r2SCAN meta-GGA predicts that tetragonal SnTiRh$_2$ [I4/mmm] has a unit-cell volume (8 atoms) of 124.1 Å³.
DFT-LDA predicts that orthorhombic Al$_4$P$_3$As [Pmm2] has a unit-cell volume (8 atoms) of 165.7 Å³.
HSE06 hybrid DFT predicts that trigonal RhSrO$_6$Br [P312] has a unit-cell volume (Z = 1) of 118.5 Å³.
r2SCAN meta-GGA gives tetragonal BeRu$_3$Si$_2$ [I4/mmm] a unit-cell volume of 282.5 Å³ and a number of formula units Z of 4.
GGA-PBEsol gives infinite-layer CuSrO$_2$ [P4/mmm] a unit-cell volume (4 atoms) of 52.05 Å³.
GGA-PBE gives CsCl-type RuSi [Pm-3m] a unit-cell volume of 25.31 Å³ and a number of formula units Z of 1.
GGA-PBEsol gives tetragonal Zr$_2$Ca$_3$O$_7$ [I4/mmm] a unit-cell volume of 337.0 Å³, a number of atoms in the cell of 24 and a volume per atom of 14.04 Å³.
r2SCAN meta-GGA gives Cs2Rb2KNa3S4 [Fmm2, orthorhombic] a unit-cell volume of 1473 Å³ and a number of formula units Z of 4.
GGA-PBEsol predicts that tetragonal Ca$_2$Ba$_2$P$_2$O [I4/mmm] has a unit-cell volume (14 atoms) of 349.3 Å³ and a volume per atom of 24.95 Å³.
r2SCAN+rVV10 predicts that monoclinic BiLuCl$_6$ [P2$_1$/m] has a unit-cell volume (16 atoms) of 383.5 Å³.
r2SCAN meta-GGA gives VCoB2 [I-4m2] a unit-cell volume (16 atoms) of 132.9 Å³.
MACE-MPA-0+D3(BJ) (machine-learned potential) predicts that orthorhombic Ti$_3$HfO$_8$ [Immm] has a unit-cell volume of 527.8 Å³ and a number of atoms in the cell of 48.
r2SCAN meta-GGA gives orthorhombic Y$_3$Si$_2$As [Pmmn] a unit-cell volume (Z = 2) of 274.2 Å³.
r2SCAN meta-GGA predicts that LiIrSi2O6 [R3] has a unit-cell volume (hexagonal axes) of 256.9 Å³, a number of formula units Z of 3 and a volume per atom of 8.562 Å³.
r2SCAN+rVV10 gives orthorhombic CdTlCl$_3$ [Cmcm] a unit-cell volume of 515.2 Å³, a number of formula units Z of 4 and a volume per atom of 25.76 Å³.
r2SCAN+rVV10 gives monoclinic TiTeI [P2$_1$/m] a unit-cell volume (6 atoms) of 180.1 Å³.